First-principles data

We ran ensemble Monte Carlo (on r2SCAN's valleys corrected by HSE06, with an input set by hand) on Ag2BeSiTe4 in I-4, tetragonal (bands: hse06, direction: fastest, kelvin: 300, field: 100, length: 50, screening: 0.027) (remark: with an input chosen by hand) and found that its μe along the field (Monte Carlo) is 260 cm2/V·s.

We ran ensemble Monte Carlo (on r2SCAN's valleys corrected by HSE06, with an input set by hand) on TlGaTe2 in I4/mcm (bands: hse06, direction: fastest, kelvin: 300, field: 20, length: 50, screening: 0.0275) (remark: with an input chosen by hand, with couplings borrowed from higher states) and found that its μe along the field (Monte Carlo) is 95 cm2/V·s.